[r2SCAN] Au3Zn4 (Immm): absorption of a small sphere in water (400 to 700 nm) = 15 μm²/μm³, absorption of a small sphere in water (700 to 1350 nm) = 1.6 μm²/μm³
[r2SCAN] tetragonal Ni₆InAl (P4/mmm): absorption of a small sphere in water (400 to 700 nm) = 19 μm²/μm³, absorption of a small sphere in water (700 to 1350 nm) = 3.3 μm²/μm³
[r2SCAN] orthorhombic Sr₂PtRhN₂ (Pmmm): absorption of a small sphere in water (400 to 700 nm) = 29 μm²/μm³, absorption of a small sphere in water (700 to 1350 nm) = 5.8 μm²/μm³
[r2SCAN] orthorhombic La₂Ag₂Sn (Immm): absorption of a small sphere in water (400 to 700 nm) = 20 μm²/μm³, absorption of a small sphere in water (700 to 1350 nm) = 6.4 μm²/μm³
[r2SCAN] ZrW2B4 (Immm): absorption of a small sphere in water (400 to 700 nm) = 14 μm²/μm³, absorption of a small sphere in water (700 to 1350 nm) = 4.5 μm²/μm³
[r2SCAN] Mg2Au (Pnma): absorption of a small sphere in water (400 to 700 nm) = 16 μm²/μm³, absorption of a small sphere in water (700 to 1350 nm) = 2.2 μm²/μm³
[r2SCAN] tetragonal Sc₂NiRu₅B₂ (P4/mbm): absorption of a small sphere in water (400 to 700 nm) = 14 μm²/μm³, absorption of a small sphere in water (700 to 1350 nm) = 3.2 μm²/μm³
[r2SCAN] Sc3Sn2 (P4/mbm): absorption of a small sphere in water (400 to 700 nm) = 18 μm²/μm³, absorption of a small sphere in water (700 to 1350 nm) = 6.7 μm²/μm³
[r2SCAN] tetragonal Ca₂Ni₃RuSi₄ (P-4m2): absorption of a small sphere in water (400 to 700 nm) = 22 μm²/μm³, absorption of a small sphere in water (700 to 1350 nm) = 5.0 μm²/μm³
[r2SCAN] tetragonal ScPd₁₅Cu₄ (P4/mmm): absorption of a small sphere in water (400 to 700 nm) = 17 μm²/μm³, absorption of a small sphere in water (700 to 1350 nm) = 4.0 μm²/μm³
[r2SCAN] tetragonal MgRh₂Sn₂ (P4/mbm): absorption of a small sphere in water (400 to 700 nm) = 17 μm²/μm³, absorption of a small sphere in water (700 to 1350 nm) = 5.9 μm²/μm³
[r2SCAN] trigonal Sr₂RhGa₆ (P-3m1): absorption of a small sphere in water (400 to 700 nm) = 19 μm²/μm³, absorption of a small sphere in water (700 to 1350 nm) = 3.4 μm²/μm³
[r2SCAN] rhombohedral Ca₄PdPt₂Ag (R-3m): absorption of a small sphere in water (400 to 700 nm) = 32 μm²/μm³, absorption of a small sphere in water (700 to 1350 nm) = 3.8 μm²/μm³
[r2SCAN] hexagonal Pd₃Au₃InAl₂ (P-62m): absorption of a small sphere in water (400 to 700 nm) = 21 μm²/μm³, absorption of a small sphere in water (700 to 1350 nm) = 4.7 μm²/μm³
[r2SCAN] V6IrPd (Pm-3): absorption of a small sphere in water (400 to 700 nm) = 11 μm²/μm³, absorption of a small sphere in water (700 to 1350 nm) = 2.5 μm²/μm³
[r2SCAN] MgNi4Zn3 (P4/mmm): absorption of a small sphere in water (400 to 700 nm) = 25 μm²/μm³, absorption of a small sphere in water (700 to 1350 nm) = 5.0 μm²/μm³
[r2SCAN] cubic Mn₃GaC (Pm-3m): absorption of a small sphere in water (400 to 700 nm) = 14 μm²/μm³, absorption of a small sphere in water (700 to 1350 nm) = 4.4 μm²/μm³
[r2SCAN] hexagonal Mg₄Pt₂AlSi (P-6m2): absorption of a small sphere in water (400 to 700 nm) = 16 μm²/μm³, absorption of a small sphere in water (700 to 1350 nm) = 5.5 μm²/μm³
[r2SCAN] rhombohedral Mg₂GaAl₃ (R-3m): absorption of a small sphere in water (400 to 700 nm) = 5.1 μm²/μm³, absorption of a small sphere in water (700 to 1350 nm) = 1.6 μm²/μm³
[r2SCAN] cubic ScZr₇ (Fm-3m): absorption of a small sphere in water (400 to 700 nm) = 16 μm²/μm³, absorption of a small sphere in water (700 to 1350 nm) = 4.8 μm²/μm³
[r2SCAN] monoclinic Y₆C₂ON₂ (C2/m): absorption of a small sphere in water (400 to 700 nm) = 16 μm²/μm³, absorption of a small sphere in water (700 to 1350 nm) = 6.9 μm²/μm³
[r2SCAN] monoclinic BaNi₂Sb₂ (P2₁/m): absorption of a small sphere in water (400 to 700 nm) = 19 μm²/μm³, absorption of a small sphere in water (700 to 1350 nm) = 10 μm²/μm³
[r2SCAN] Heusler MgNi₂Sb: absorption of a small sphere in water (400 to 700 nm) = 16 μm²/μm³, absorption of a small sphere in water (700 to 1350 nm) = 9.1 μm²/μm³
[r2SCAN] CaIr2Ga5 (Immm): absorption of a small sphere in water (400 to 700 nm) = 17 μm²/μm³, absorption of a small sphere in water (700 to 1350 nm) = 5.7 μm²/μm³